Computed values

[r²SCAN+rVV10] FrK2I3 in P-3m1: principal component of the electric field gradient at the francium site = -12.5 ×10²¹ V/m², Fr quadrupolar asymmetry parameter ηQ = 0.00, principal component of the electric field gradient at the potassium site = 0.28 ×10²¹ V/m², K quadrupolar asymmetry parameter ηQ = 0.00, absolute value of eQV_zz/h at the potassium nucleus = 0.412 MHz, highest K NQR frequency = 0.206 MHz
[r²SCAN+rVV10] Na2MnScTe4 in P2/m: principal component of the electric field gradient at the manganese site = 0.70 ×10²¹ V/m², Mn quadrupolar asymmetry parameter ηQ = 0.15, absolute value of eQV_zz/h at the manganese nucleus = 5.56 MHz, highest Mn NQR frequency = 1.66 MHz, principal component of the electric field gradient at the scandium site = 0.53 ×10²¹ V/m², Sc quadrupolar asymmetry parameter ηQ = 0.50
[r²SCAN] SrYMg6 in Amm2: principal component of the electric field gradient at the strontium site = -1.77 ×10²¹ V/m², Sr quadrupolar asymmetry parameter ηQ = 0.69, absolute value of eQV_zz/h at the strontium nucleus = 13.0 MHz, highest Sr NQR frequency = 2.08 MHz, principal component of the electric field gradient at the yttrium site = 3.75 ×10²¹ V/m², Y quadrupolar asymmetry parameter ηQ = 0.49
[r²SCAN] KTe3O6F in R-3: principal component of the electric field gradient at the fluorine site = -5.29 ×10²¹ V/m², F quadrupolar asymmetry parameter ηQ = 0.00
[r²SCAN+U] LaMo2O6 in P2_1: principal component of the electric field gradient at the lanthanum site = -5.28 ×10²¹ V/m², La quadrupolar asymmetry parameter ηQ = 0.65, absolute value of eQV_zz/h at the lanthanum nucleus = 26.3 MHz, highest La NQR frequency = 5.39 MHz
[r²SCAN] ScMg2Au2 in Pmmn: principal component of the electric field gradient at the scandium site = -1.77 ×10²¹ V/m², Sc quadrupolar asymmetry parameter ηQ = 0.66, absolute value of eQV_zz/h at the scandium nucleus = 9.42 MHz, highest Sc NQR frequency = 1.93 MHz
[r²SCAN+rVV10] C12H10FN3O in P2_1: principal component of the electric field gradient at the oxygen site = 23.8 ×10²¹ V/m², O quadrupolar asymmetry parameter ηQ = 0.50, absolute value of eQV_zz/h at the oxygen nucleus = 14.7 MHz, highest O NQR frequency = 4.23 MHz, principal component of the electric field gradient at the fluorine site = 27.6 ×10²¹ V/m², F quadrupolar asymmetry parameter ηQ = 0.16
[r²SCAN] Y2NbCo2 in Immm: principal component of the electric field gradient at the cobalt site = 0.57 ×10²¹ V/m², Co quadrupolar asymmetry parameter ηQ = 0.70, absolute value of eQV_zz/h at the cobalt nucleus = 5.77 MHz, highest Co NQR frequency = 1.17 MHz
[r²SCAN] AgMg5S6 in C2/m: principal component of the electric field gradient at the silver site = -5.95 ×10²¹ V/m², Ag quadrupolar asymmetry parameter ηQ = 0.09
[r²SCAN+rVV10] K2NaTlBr6 in P21/c: principal component of the electric field gradient at the potassium site = -0.66 ×10²¹ V/m², K quadrupolar asymmetry parameter ηQ = 0.32, absolute value of eQV_zz/h at the potassium nucleus = 0.959 MHz, highest K NQR frequency = 0.488 MHz, principal component of the electric field gradient at the sodium site = 0.194 ×10²¹ V/m², Na quadrupolar asymmetry parameter ηQ = 0.48
[r²SCAN] KNaCu2Se2 in P-3m1: principal component of the electric field gradient at the selenium site = -8.76 ×10²¹ V/m², Se quadrupolar asymmetry parameter ηQ = 0.00
[r²SCAN] AgV2O6H in C2/c: principal component of the electric field gradient at the hydrogen site = 0.72 ×10²¹ V/m², H quadrupolar asymmetry parameter ηQ = 0.03, absolute value of eQV_zz/h at the hydrogen nucleus = 0.050 MHz, highest H NQR frequency = 0.038 MHz